Calculated properties

Formula, Symmetry, Method, Result
BiCuO8W2, P-1, r2SCAN+SOC, valence spin splitting 0.00 meV; valence spin splitting coefficient α 0.00 eV Å; conduction spin splitting 0.00 meV; conduction spin splitting coefficient α 0.00 eV Å
Ba2O6RhRu, C2/m, r2SCAN meta-GGA, calculated whole band gap of the insulating spin 0.18 eV